Computed values

formula & space group & method & result \\
\hline
tetragonal TiSn$_4$O$_{10}$ & P4$_2$/mnm & hybrid DFT (HSE06) & unit-cell volume (30 atoms) 350.1 Å³; volume per atom 11.67 Å³ \\
Pb2Hg2ZnSe5 & I-4m2 & DFT-PBEsol & unit-cell volume 622.0 Å³; number of formula units Z 2 \\
rhombohedral Cs$_2$MnSe$_2$O$_6$ & R$\bar{3}$m & PBE+U & unit-cell volume (hexagonal axes, Z = 3) 628.3 Å³ \\
tetragonal SrHg$_2$In$_2$ & I4/mmm & OFR2 & unit-cell volume 265.1 Å³; number of atoms in the cell 10 \\
SrCaCd2 & Fm-3m & r2SCAN+SOC & unit-cell volume 486.4 Å³; number of atoms in the cell 16 \\
epsilon-FeSi-type NiSi & - & DFT-PBE & unit-cell volume 92.24 Å³; number of atoms in the cell 8 \\
rhombohedral Si$_2$CGe & R3m & DFT-PBEsol & unit-cell volume (hexagonal axes, Z = 3) 177.0 Å³; volume per atom 14.75 Å³ \\
orthorhombic ordered Ge$_{0.875}$Si$_{0.125}$ & Amm2 & DFT (r2SCAN) & unit-cell volume (16 atoms) 359.5 Å³ \\
Mn3GaN & Pm-3m & DFT (r2SCAN) & unit-cell volume (5 atoms) 63.40 Å³ \\
rhombohedral LiFe$_2$NbO$_6$ & R3 & r2SCAN+U & unit-cell volume (hexagonal axes) 316.5 Å³; number of formula units Z 3; volume per atom 10.55 Å³ \\
Ni2In-type Rb$_2$S & - & PW91 & unit-cell volume (6 atoms) 203.4 Å³ \\
monoclinic YSe$_3$O$_9$ & Cc & DFT (r2SCAN) & unit-cell volume 928.7 Å³; number of formula units Z 4 \\
cubic Mg$_2$Sr & Fd$\bar{3}$m & DFT (r2SCAN) & unit-cell volume (Z = 8) 752.3 Å³ \\
LaCoPtSi2 & P4/nmm & hybrid DFT (HSE06) & unit-cell volume 171.4 Å³; number of atoms in the cell 10 \\
Sr2PtAgN & P4/mmm & DFT-PBEsol & unit-cell volume 109.4 Å³; number of atoms in the cell 5 \\
triclinic HfTiMo$_2$O$_{10}$ & P$\bar{1}$ & DFT-PBEsol & unit-cell volume 221.6 Å³; number of atoms in the cell 14; volume per atom 15.83 Å³ \\
Ir3Ge4 & Pnma & DFT (r2SCAN) & unit-cell volume 446.6 Å³; number of atoms in the cell 28 \\
monoclinic C$_2$HgN$_2$S$_2$ & P2$_1$/c & HSE06+D3 & unit-cell volume 286.0 Å³; number of formula units Z 2 \\
monoclinic Y$_3$AlO$_6$ & Cm & DFT-PBEsol & unit-cell volume 277.9 Å³; number of formula units Z 2 \\
monoclinic Ga$_3$AlAsSb$_2$P & Pm & DFT (LDA) & unit-cell volume 193.6 Å³; number of atoms in the cell 8 \\
orthorhombic La$_2$Sc$_2$HfZrPt$_4$ & C222 & DFT (r2SCAN) & unit-cell volume 460.5 Å³; number of formula units Z 2; volume per atom 23.02 Å³ \\
trigonal Sc$_2$InAl$_3$N$_6$ & P31m & DFT-PBEsol & unit-cell volume (Z = 1) 149.9 Å³ \\
monoclinic CuCaAlSe$_3$ & Cm & AM05 & unit-cell volume (Z = 2) 307.0 Å³; volume per atom 25.58 Å³ \\
orthorhombic Rb$_2$BeH$_4$ & Pnma & r2SCANh & unit-cell volume (Z = 4) 462.8 Å³ \\
cubic ordered Nb$_{0.5}$Ta$_{0.5}$Mo & Fm$\bar{3}$m & PET-OMAD-S (machine-learned potential) & unit-cell volume (16 atoms) 260.9 Å³ \\
orthorhombic PbMnO$_3$ & Pnma & r2SCAN+U & unit-cell volume (Z = 4) 231.8 Å³ \\
Pt & Fm-3m & GFN1-xTB (tight binding) & unit-cell volume 69.27 Å³; number of atoms in the cell 4 \\
SbAsO4 & I41/a & DFT-PBEsol & unit-cell volume 289.3 Å³; number of formula units Z 4; volume per atom 12.05 Å³ \\
monoclinic ordered In$_{0.625}$Al$_{0.375}$P & Cm & DFT-PBEsol & unit-cell volume 747.9 Å³; number of atoms in the cell 32 \\
vacancy-ordered double perovskite Rb2TeCl6 & Fm-3m & SevenNet-l3i5 (machine-learned potential) & unit-cell volume 1177 Å³; number of formula units Z 4 \\
rocksalt KBr & - & PBEsol+D3(BJ) & unit-cell volume 264.6 Å³; number of formula units Z 4 \\
triclinic AuSeCl & P$\bar{1}$ & rVV10 & unit-cell volume 162.9 Å³; number of formula units Z 2; volume per atom 27.16 Å³ \\